Ir$_{2}$Si$_{2}$Th [I4/mmm] by r2SCAN => volume of the unit cell 171.4 Å³, number of formula units Z 2
MoSTe$_{3}$W [P3m1] by rev-vdW-DF2 => cell volume V 139.6 Å³, number of atoms in the cell 6, volume per atom 23.27 Å³
MoNb$_{4}$Rh [P2/m] by r2SCAN => cell volume (Z = 2) 201.8 Å³
Cl$_{6}$NaTl$_{2}$Y [R$\bar{3}$] by PBEsol => unit cell volume (hexagonal axes, 30 atoms) 865.8 Å³
Co$_{2}$MoTa [Cmmm] by PET-OMat-S (machine-learned potential) => unit cell volume 108.1 Å³, number of formula units Z 2
In3SbBi2 [Pmm2] by PBE+D3 => cell volume (12 atoms) 366.0 Å³
IrO$_{2}$ [Pa$\bar{3}$] by MACE-MPA-0 (machine-learned potential) => unit-cell volume 122.1 Å³, number of atoms in the cell 12, volume per atom 10.18 Å³
c-HfO$_{2}$ by r2SCAN => unit cell volume 127.5 Å³, number of formula units Z 4
RhCu2Al4 [Cmmm] by HSE12s+SOC => cell volume V (Z = 2) 201.0 Å³
InN$_{4}$ScY$_{2}$ [Cm] by PET-OMAD-S+D3(BJ) (machine-learned potential) => unit-cell volume 204.5 Å³, number of formula units Z 2
C$_{4}$S$_{6}$ [P2$_{1}$/c] by rVV10 => unit cell volume 745.3 Å³, number of formula units Z 4
S$_{2}$SnZr [P6$_{3}$/mmc] by r2SCAN => cell volume 192.2 Å³, number of atoms in the cell 8